DFT results

r2SCAN run on Cd1 N2 Si1 [R-3m, No. 166] finished: unit cell volume (hexagonal axes) = 186.8 Å³, number of atoms in the cell = 12, volume per atom = 15.57 Å³
r2SCAN run on Co6 Ge4 Hf1 [P-6m2, No. 187] finished: conventional cell volume (11 atoms) = 138.5 Å³
r2SCAN+rVV10 run on Ni2CrTe3 [P21/m] finished: cell volume V = 265.6 Å³, number of formula units Z = 2, volume per atom = 22.13 Å³
r2SCAN run on TaRhPb [F-43m] finished: volume of the unit cell (Z = 4) = 243.6 Å³
r2SCAN run on Cs1 Ir3 O6 [P6₃/m, No. 176] finished: unit-cell volume = 357.8 Å³, number of atoms in the cell = 20, volume per atom = 17.89 Å³
r2SCAN run on Ag1 Cu1 F2 S2 Sr2 [P-4m2, No. 115] finished: unit cell volume = 143.2 Å³, number of atoms in the cell = 8
r2SCAN run on Co3 Ge1 Nb3 Si2 [P-6, No. 174] finished: unit-cell volume (Z = 1) = 122.0 Å³, volume per atom = 13.55 Å³
r2SCANh run on Ge2 Li12 S5 [R-3m, No. 166] finished: unit cell volume (hexagonal axes, Z = 6) = 1810 Å³
r2SCAN run on Ga3 S1 Se2 [Immm, No. 71] finished: volume of the unit cell (Z = 2) = 235.8 Å³, volume per atom = 19.65 Å³
r2SCAN+rVV10 run on Cd1 O1 Se1 Sr1 [P6₃mc, No. 186] finished: unit cell volume (Z = 2) = 182.0 Å³
PET-OMAD-S (machine-learned potential) run on O3 Sr1 [Aea2, No. 41] finished: unit cell volume (16 atoms) = 224.1 Å³
PBE run on Li2 Te1 [P4/nmm, No. 129] finished: conventional cell volume = 128.9 Å³, number of atoms in the cell = 6
r2SCAN+D3(BJ) run on As2 F2 O6 Ti1 [P-3m1, No. 164] finished: volume of the unit cell (Z = 1) = 151.9 Å³
r2SCAN run on Fe8 Ni1 Te8 [Cmm2, No. 35] finished: cell volume V (Z = 2) = 790.5 Å³, volume per atom = 23.25 Å³
r2SCAN run on Ca2 Ga1 N3 Sn1 [Cm, No. 8] finished: cell volume (14 atoms) = 207.8 Å³, volume per atom = 14.84 Å³
HSE06 run on Ca1 Co2 O6 [P-31m, No. 162] finished: volume of the unit cell (Z = 1) = 101.2 Å³
r2SCAN+rVV10 run on Tl2UZr2Se6 [C2/m] finished: cell volume (Z = 2) = 627.0 Å³
MACE-MPA-0+D3(BJ) (machine-learned potential) run on Ge1 O4 Si1 [P6₃mc, No. 186] finished: cell volume = 228.9 Å³, number of formula units Z = 2
PBEsol run on ReB2-type RuB₂ finished: unit cell volume = 52.55 Å³, number of formula units Z = 2
PET-OMAD-S (machine-learned potential) run on Hf3Ta3Si4 [Amm2] finished: unit cell volume (20 atoms) = 328.3 Å³
PBE run on N1 V1 [I4/mmm, No. 139] finished: conventional cell volume = 34.93 Å³, number of formula units Z = 2, volume per atom = 8.733 Å³
r2SCAN+D3(BJ)-ATM run on Bi1 Hf2 Na1 O6 [Imm2, No. 44] finished: cell volume V = 262.0 Å³, number of formula units Z = 2
PBEsol run on Be4 Hg1 S1 Se4 [Imm2, No. 44] finished: volume of the conventional unit cell = 366.0 Å³, number of atoms in the cell = 20
LAK run on Mo1 S4 Sr1 [I4₁/amd, No. 141] finished: cell volume V = 709.5 Å³, number of atoms in the cell = 24